| formula | symmetry | case | method | result |
|---|---|---|---|---|
| ZrTi2Nb2N5 | I4mm, tetragonal | - | GGA-PBEsol | lowest zone-center optical phonon frequency (negative if imaginary) 98.42 cm^-1 |
| Zn4SSe2Te | P-4m2 | - | GGA-PBEsol | lowest zone-center optical phonon frequency (negative if imaginary) 50.35 cm^-1 |
| RbPCl3F | P1, triclinic | - | r²SCAN | lowest zone-center optical phonon frequency (negative if imaginary) 37.90 cm^-1; mean electronic dielectric constant ε_∞ 2.616; long-wavelength refractive index n_∞ averaged over polarisation directions 1.617 |
| Ca3SnS4 | P4/mmm, tetragonal | - | GGA-PBEsol | lowest zone-center optical phonon frequency (negative if imaginary) 59.27 cm^-1 |
| strontium indium sulfide | I422, tetragonal | - | GGA-PBEsol | lowest zone-center optical phonon frequency (negative if imaginary) 52.03 cm^-1; mean electronic dielectric constant ε_∞ 5.922; long-wavelength refractive index n_∞ averaged over polarisation directions 2.433; n_e − n_o 0.318 |
| In3Ga2AsSb4 | R3m | on the lattice of In3Al2AsSb4 | PET-MAD-S 1.6 (machine-learned potential) | lowest zone-center optical phonon frequency (negative if imaginary) 29.06 cm^-1 |
| Ba2RuH6 | Fm-3m, cubic | - | GGA-PBEsol | lowest zone-center optical phonon frequency (negative if imaginary) 99.13 cm^-1 |
| Cs2HgBr | Cmcm, orthorhombic | - | GGA-PBEsol | lowest zone-center optical phonon frequency (negative if imaginary) 13.27 cm^-1 |